Simulation summary

* K2Ti2F4Br3Cl (space group I4mm, tetragonal): r2SCAN spin polarization near the Fermi level 99.64 %, maximum spin magnetic moment on a single atom 0.793 Bohr magnetons, ΔH_mix relative to KTiF2Cl2 (P4/mmm) and KTiF2Br2 (P4/mmm) 2.068 meV atom⁻¹
* Hf3VCN3 (space group Pmmm, orthorhombic), in the unit cell of Hf3TiCN3: r2SCAN spin polarization near the Fermi level 28.35 %
* MgFeF6 (space group R-3, rhombohedral): r2SCAN spin polarization near the Fermi level 100 %, maximum spin magnetic moment on a single atom 3.501 Bohr magnetons
* Ba3Fe2SnO9 (space group P4/mmm, tetragonal): r2SCAN (remark: doubtful) spin polarization near the Fermi level 50.07 %
* Y3CoZn2 (space group P4/mmm, tetragonal), pressurized to 1 GPa: r2SCAN spin polarization near the Fermi level -7.17 %, maximum spin magnetic moment on a single atom 1.520 Bohr magnetons
* Ni4Au5 (space group I4/mmm, tetragonal), in the unit cell of Pd4Au5: r2SCAN (remark: doubtful) spin polarization near the Fermi level -72.89 %
* TiPt6Ge6 (space group P6/mmm, hexagonal): r2SCAN+rVV10 spin polarization near the Fermi level 19.74 %, maximum spin magnetic moment on a single atom 1.031 Bohr magnetons